Calculated properties

| compound | space group | theory | remark | result |
|---|---|---|---|---|
| WRu6Si | P-6m2 | r²SCAN | - | unit cell volume (8 atoms) 109.6 Å³ |
| BaWO4 | P2_1/m | PET-OMAD-S (machine-learned potential) | - | unit cell volume (Z = 2) 174.8 Å³ |
| Mg4RhPd2Ag | R-3m | WC | - | unit cell volume (hexagonal axes, Z = 3) 380.9 Å³ |
| K2OsO2BrCl3 | Fmm2 | LDA | - | unit cell volume 778.5 Å³; number of formula units Z 4 |
| YCoTeO6 | P-31c | PBE+U | - | unit cell volume 218.7 Å³; number of formula units Z 2 |
| AgSnSb | F-43m | GGA-PBEsol | - | unit cell volume 305.5 Å³; number of formula units Z 4 |
| Sr6CeO8 | Fm-3m | HSE06 | - | unit cell volume (Z = 4) 1081 Å³ |
| GaAl4Sb5 | R3m | r²SCAN | - | unit cell volume (hexagonal axes) 879.0 Å³; number of formula units Z 3; volume per atom 29.30 Å³ |
| Sc2Mg3Ge | Pm | GGA-PBEsol | doubtful: it relaxed to a cell whose proportions differ from the given one's by over 8% | unit cell volume (Z = 1) 123.2 Å³; volume per atom 20.54 Å³ |
| BaCuNiAs2 | I-4m2 | MACE-MPA-0 (machine-learned potential) | - | unit cell volume (Z = 2) 208.6 Å³ |
| In2AlAs3 | I-4m2 | PW91 | - | unit cell volume 326.8 Å³; number of formula units Z 2 |
| Sr2SiO4 | I4/mmm | GGA-PBEsol | - | unit cell volume (Z = 2) 165.4 Å³ |
| Co3Ni | P4/mmm | r²SCAN | - | unit cell volume 42.85 Å³; number of atoms in the cell 4 |
| RbPO3 | Pnma | r²SCAN | - | unit cell volume (Z = 4) 354.0 Å³; volume per atom 17.70 Å³ |
| C10H6Br2N2O4 | P-1 | r²SCAN+D4 | - | unit cell volume (Z = 1) 293.7 Å³; volume per atom 12.24 Å³ |
| ZnTiO3 | Cmc21 | r²SCAN+D3(BJ) | - | unit cell volume (Z = 4) 208.6 Å³ |